Formula & Symmetry & System & Functional & Remark & Result \\
\hline
ZrNbW$_2$Ge$_2$ & P4mm & on the lattice of ZrNbV2Ge2 & HSEsol & - & calculated VBM–CBM gap 0.00 eV \\
Pnma YF$_3$(101) on top of R$\bar{3}$m RbErO$_2$(10$\bar{1}$4) & - & - & r²SCAN+rVV10 & - & work of interfacial separation 0.849 J m⁻²; shortest nearest-neighbor distance across the interface 2.10 Å; potential step due to the interface dipole 2.03 eV \\
FeNiRhCu & F$\bar{4}$3m & - & r2SCAN meta-GGA & - & plasma frequency 4.77 eV; root mean square (RMS) electron velocity on the Fermi surface 5.70 ×10⁵ m/s; bulk resistivity × electron mean free path 14.3 ×10⁻¹⁶ Ω m²; current spin polarisation P 65 % \\
Mg$_2$Si$_2$As$_3$P & C2 & mobile electrons & r²SCAN+SOC & - & highest power factor normalised by the relaxation time at 300 K with a Seebeck coefficient of magnitude no less than 100 microvolts per K 2.5 ×10¹⁰ W/(m K² s); highest power factor normalised by the relaxation time at 600 K with a Seebeck coefficient of magnitude no less than 100 microvolts per K 17 ×10¹⁰ W/(m K² s); highest power factor normalised by the relaxation time at 900 K with a Seebeck coefficient of magnitude no less than 100 microvolts per K 41 ×10¹⁰ W/(m K² s) \\
Tl$_3$CeDy$_2$S$_6$ & C2/m & - & HSE06 hybrid DFT & 4f levels left out & calculated minimum direct band gap 2.48 eV \\
Zr2MoNi & P4/mmm & - & r2SCAN meta-GGA & - & 11 component of the elastic stiffness tensor in Voigt notation 234 GPa; 12 component of the elastic stiffness tensor in Voigt notation 125 GPa; 13 component of the elastic stiffness tensor in Voigt notation 92.9 GPa; 33 component of the elastic stiffness tensor in Voigt notation 230 GPa; 44 component of the elastic stiffness tensor in Voigt notation 34.1 GPa; 66 component of the elastic stiffness tensor in Voigt notation 31.9 GPa \\
InAl$_2$PAs$_2$ & I$\bar{4}$m2 & -3% uniaxial strain along [110], other dimensions held & HSE06 hybrid DFT & - & calculated minimum direct band gap 2.064 eV \\
UOICl & R3m & - & r²SCAN+rVV10 & - & magnetic moment on the uranium atom 1.60 μ_B; magnetic moment on the oxygen atom -0.05 μ_B \\
BiScTe$_3$ & R3m & - & r²SCAN+rVV10 and r²SCAN & - & mean polar LO phonon energy 16 meV \\
Mn$_3$Ni$_9$Ga$_4$ & P4/mmm & - & r2SCAN meta-GGA & metallic, and in good metals electrons carry most of the heat & B/G 2.52; longitudinal wave speed c$_L$ 5.58 km/s; transverse acoustic velocity 2.84 km/s; average elastic wave velocity v$_m$ 3.19 km/s; Debye temperature 417 K; κ$_L$,min 1.2 W m⁻¹ K⁻¹ \\
LaLuNb2O8 & Cm & +2% biaxial strain in the (001) plane & HISS & - & calculated VBM–CBM gap 4.92 eV \\
Y$_2$BiSbO$_8$ & Cmmm & - & r2SCAN meta-GGA & - & V$_{zz}$(Sb) -14.6 ×10²¹ V/m²; η$_Q$(Sb) 0.91; magnitude of C$_Q$(Sb) 192 MHz; highest NQR transition frequency for Sb 51.5 MHz \\
Ta$_3$SbS$_8$ & P6$_3$mc & - & HSE06 hybrid DFT & - & calculated VBM–CBM gap 0.00 eV \\
cubic Na$_3$Sb & Fm$\bar{3}$m & mobile electrons & HSE06+SOC & - & Seebeck coefficient at 600 K and a carrier concentration of 1e+18 cm⁻³ -447 μV/K; Seebeck coefficient at 600 K and a carrier concentration of 1e+19 cm⁻³ -274 μV/K; Seebeck coefficient at 600 K and a carrier concentration of 1e+20 cm⁻³ -135 μV/K \\
Ir(111)/YF$_3$(001) & - & - & r²SCAN+rVV10 & this method failed a lab check: a work of adhesion's change between two substrates & work of separation (WoS) 0.69 J m⁻²; adhesion work (no more than twice the surface energy of the metal) 0.69 J m⁻²; contact angle θ 140 ° \\
Li$_3$MnSbO$_6$ & C2 & recoil-free γ-ray resonance absorption by antimony-121 & r2SCAN meta-GGA & - & Sb Mössbauer shift δ (w.r.t. InSb) 7.64 mm/s; eQV_zz(Sb) -2.25 mm/s; V$_{zz}$(Sb) 5.13 ×10²¹ V/m²; η$_Q$(Sb) 0.04 \\
Sr$_5$OS$_4$ & I4 & - & r²SCAN+rVV10 & - & bulk elastic modulus 55 GPa \\
GeBiTe$_3$ & P$\bar{1}$ & neutral F interstitial, 30-atom cell & rVV10 & - & density of states within about 0.4 eV of the Fermi energy 0.457 states/eV per atom \\
Cs$_2$TeBr$_4$Cl$_2$ & I4/mmm & - & r²SCAN+rVV10 shifted to the HSE06 gap & - & ordinary refractive index at 589 nm 2.38; refractive index along the c axis at 589 nm 2.13 \\
hcp Cd & - & (10$\bar{1}$1) surface, Cd termination above Cd & r2SCAN meta-GGA & - & half the trace of the surface stress tensor (tensile positive) 0.6 N/m \\
Pb4LaSb3O13 & R3m & - & r2SCAN meta-GGA & - & volume per atom 15.1 Å3/atom \\
Ca$_3$ZnAl$_3$Ge$_2$ & P$\bar{6}$2m & - & r2SCAN meta-GGA & - & 11 component of the elastic stiffness tensor in Voigt notation 110 GPa; 12 component of the elastic stiffness tensor in Voigt notation 39.0 GPa; 13 component of the elastic stiffness tensor in Voigt notation 32.3 GPa; 33 component of the elastic stiffness tensor in Voigt notation 127 GPa; 44 component of the elastic stiffness tensor in Voigt notation 57.6 GPa \\
ordered In$_{0.5}$Al$_{0.5}$N & I$\bar{4}$2d & N self-interstitial & r²SCAN with HSE06 band edges & further charges may be stable & (+2/+3) thermodynamic transition level below the conduction band edge 2.42 eV; (+1/+2) thermodynamic transition level above the valence band edge 0.75 eV; (+1/+2) thermodynamic transition level below the conduction band edge 1.78 eV; (0/+1) thermodynamic transition level above the valence band edge 2.04 eV; (0/+1) thermodynamic transition level below the conduction band edge 0.50 eV \\
Na$_2$PtH$_6$ & Fm$\bar{3}$m & Ag incorporated on the Na sublattice & r²SCAN with HSE06 band edges & - & (0/+1) thermodynamic transition level above the valence band edge 1.23 eV; (0/+1) thermodynamic transition level below the conduction band edge 3.37 eV \\
ZrPtGe & Pnma & - & HSE06 hybrid DFT & - & calculated VBM–CBM gap 0.00 eV \\
HfTa$_5$Si$_4$ & P4/m & - & r2SCAN meta-GGA & - & heat of formation -0.64 eV atom⁻¹ \\
SrP$_2$ & P2$_1$/c & - & r2SCAN meta-GGA & - & phonon cutoff frequency 429 1/cm; ⟨ω$_{ph}$⟩ 201 1/cm; Θ$_D$ from the first moment of the phonon DOS 386 K; largest phonon DOS gap 123 1/cm; zero-point vibrational energy (ZPVE) 37.4 meV per atom; constant-volume specific heat capacity at 298 K 0.453 kJ/(kg K) \\
ZnAlAsS & R3m & F on S's site, in the growth that favours it most & r²SCAN with HSE06 band edges & - & E$_{form}$ (E$_F$ at midgap) 1.75 eV \\
Sc$_3$PdGa$_2$ & - & thin (101)-oriented layer, about 9 Å thick ({310} on the underlying cubic axes), with Al for the outermost Ga & GGA-PBEsol & - & density of states within about 0.2 eV of the Fermi energy 0.856 states/eV per atom \\
VFe2Ru & F-43m & - & r2SCAN meta-GGA & - & average atomic basin volume of vanadium from Bader analysis 9.6 Å^3; average atomic basin volume of iron from Bader analysis 11.8 Å^3; average atomic basin volume of ruthenium from Bader analysis 17.4 Å^3 \\
MgTi$_4$O$_8$ & F$\bar{4}$3m & - & r²SCAN+U shifted to the HSE06 gap & - & direct absorption coefficient at 589 nm 20 per μm; ideal PCE at 0.5 μm absorber thickness (direct transitions only) 24.5 % \\
Y$_2$MnO$_4$(AsO$_4$) & I$\bar{4}$m2 & at 300 K & r²SCAN+U & - & frequency ω at which the normalized cumulative κ$_L$ reaches 50% 76 1/cm; frequency ω at which the normalized cumulative κ$_L$ reaches 90% 193 1/cm \\